Simulation summary

1. LiAlSi2C3 (P63/mmc): r2SCAN energy above the convex hull of competing phases 160 meV atom⁻¹
2. MnCdBi (P4/nmm): r2SCAN (remark: with spin-orbit coupling) energy above the convex hull of competing phases 55 meV atom⁻¹
3. Zr2O2SeS (P4/nmm): r2SCAN+rVV10 energy above the convex hull of competing phases 12 meV atom⁻¹
4. AgMgBe2AlTe5 (P1): r2SCAN+rVV10 energy above the convex hull of competing phases 33 meV atom⁻¹
5. alpha-lanthanum metaborate: r2SCAN energy above the convex hull of competing phases 7 meV atom⁻¹
6. YPt4 (Imma): r2SCAN (remark: with spin-orbit coupling) energy above the convex hull of competing phases 43 meV atom⁻¹
7. Li8LuScTi4Te13 (P3m1): r2SCAN energy above the convex hull of competing phases 43 meV atom⁻¹, density of states at the Fermi energy 0.29 per eV per atom
8. CsNdZnTe3 (Cmcm): r2SCAN+rVV10 energy above the convex hull of competing phases -7 meV atom⁻¹